DFT results

cubic HoAuSn [No. 216], 300 K by r2SCAN => median free path (heat carriers) 48 nm, median speed (heat carriers) 1.9 km/s, median lifetime (heat carriers) 24 ps
orthorhombic SrCo$_3$(PO$_4$)$_3$ [No. 74], 300 K by r2SCAN+U => median free path (heat carriers) 39 nm, median speed (heat carriers) 3.2 km/s, median lifetime (heat carriers) 9.1 ps
BaSi(BO3)2 [R-3], at 300 K by r2SCAN => median free path (heat carriers) 12 nm, median speed (heat carriers) 3.5 km/s, median lifetime (heat carriers) 5.0 ps
bcc Fe [Im-3m], at 600 K by r2SCAN => median free path (heat carriers) 23 nm, median speed (heat carriers) 3.0 km/s, median lifetime (heat carriers) 5.5 ps
Ba2In2O5 [Ima2], at 300 K by r2SCAN => median free path (heat carriers) 45 nm, median speed (heat carriers) 2.4 km/s, median lifetime (heat carriers) 16 ps
β-FeSe [No. 129], 300 K by r2SCAN+rVV10 => median free path (heat carriers) 36 nm, median speed (heat carriers) 1.9 km/s, median lifetime (heat carriers) 16 ps
zircon-type HoPO$_4$, 300 K by r2SCAN => median free path (heat carriers) 80 nm, median speed (heat carriers) 3.5 km/s, median lifetime (heat carriers) 23 ps
orthorhombic Co$_2$SiO$_4$ [No. 62], 300 K by r2SCAN+U => median free path (heat carriers) 26 nm, median speed (heat carriers) 3.5 km/s, median lifetime (heat carriers) 7.7 ps
cubic ordered Hg$_{0.25}$Cd$_{0.75}$S [No. 215], 300 K by r2SCAN+rVV10 => median free path (heat carriers) 12 nm, median speed (heat carriers) 1.5 km/s, median lifetime (heat carriers) 8.9 ps
monoclinic Na$_3$SbO$_4$ [No. 13], 600 K by r2SCAN => median free path (heat carriers) 7.1 nm, median speed (heat carriers) 3.4 km/s, median lifetime (heat carriers) 2.1 ps
Ba2Nb2O7 [Cmc21], at 300 K by r2SCAN => median free path (heat carriers) 5.2 nm, median speed (heat carriers) 2.4 km/s, median lifetime (heat carriers) 2.9 ps
TiMnGeO6 [P42nm, No. 102], T/K = 600 by r2SCAN+U => median free path (heat carriers) 21 nm, median speed (heat carriers) 4.6 km/s, median lifetime (heat carriers) 3.4 ps
rhombohedral Al$_2$(CN$_2$)$_3$ [No. 167], 300 K by r2SCAN => median free path (heat carriers) 28 nm, median speed (heat carriers) 4.2 km/s, median lifetime (heat carriers) 5.5 ps
cubic SrF$_2$ [No. 225], 300 K by r2SCAN => median free path (heat carriers) 21 nm, median speed (heat carriers) 2.8 km/s, median lifetime (heat carriers) 7.3 ps
tetragonal Mn$_2$VO$_6$ [No. 136], 600 K by r2SCAN+U => median free path (heat carriers) 21 nm, median speed (heat carriers) 4.9 km/s, median lifetime (heat carriers) 3.7 ps
monoclinic La$_2$MgPdO$_6$ [No. 14], 600 K by r2SCAN => median free path (heat carriers) 23 nm, median speed (heat carriers) 3.0 km/s, median lifetime (heat carriers) 7.3 ps